DFT results

[r2SCAN] Nb3Te [Pm-3n], (100) surface: surface energy γ = 1.9 J/m²
[r2SCAN] Ir3W5Nb8 [Pmmm]: bulk modulus = 258 GPa
[r²SCAN shifted to the HSE06 gap] AlGaAc2O6 [Fm-3m]: long-wavelength index of refraction = 2.01, clamped-ion dielectric permittivity ε(∞) = 4.04, real part of the complex refractive index at 589 nm = 2.04, constringence = 55, direct absorption onset at α = 1 μm⁻¹ = 6.10 eV, calculated absorption onset relative to the band gap = 0.55 eV
[r2SCAN] Rh5NiFe2 [I4/mmm]: E_f = -0.1 eV atom⁻¹